Simulation summary

(110) Al₂Ga₂InN₅ surface in I4mm, 8.6 Å film | HSE12 | theoretical smallest direct gap: 2.603 eV
C₂₄H₃₀Dy₂O₁₈P₆ in P1̄ | r²SCAN+rVV10 | electrons per atom (filled shells, Dy 5d): 1.1 | band centre from the valence band top (filled shells, Dy 5d): -4.36 eV | electrons per atom (filled shells, H 1s): 0.6 | band centre from the valence band top (filled shells, H 1s): -5.74 eV | electrons per atom (filled shells, C 2p): 3.0 | band centre from the valence band top (filled shells, C 2p): -4.47 eV
AlGa₃In₃Sb₇ in R3m | SevenNet-l3i5 (machine-learned potential) | volume: 32.9 Å³ per atom
ZrMnP in Pnma | r²SCAN | resistivity times mean free path along worst axis: 57.5 ×10⁻¹⁶ Ω m² | spin polarisation of current: -30 %